DFT results

ZrMoSi (Pnma, no. 62) / DFT-r2SCAN / a-axis resistivity at 300 K 33 uOhm cm / b-axis resistivity at 300 K 53 uOhm cm / ρ (I ∥ c) at 300 K 40 uOhm cm
Sc2SbSe (Pmmn, no. 59) / PBEsol+SOC / a-axis resistivity at 300 K 37 uOhm cm / b-axis resistivity at 300 K 21 uOhm cm / ρ (I ∥ c) at 300 K 30 uOhm cm
LaIrGe (I41md, no. 109) / PBEsol+SOC / a-axis resistivity at 300 K 120 uOhm cm / ρ (I ∥ c) at 300 K 97 uOhm cm
Ba5Al5Sn (P-6m2, no. 187) / PBEsol+SOC / a-axis resistivity at 300 K 88 uOhm cm / ρ (I ∥ c) at 300 K 83 uOhm cm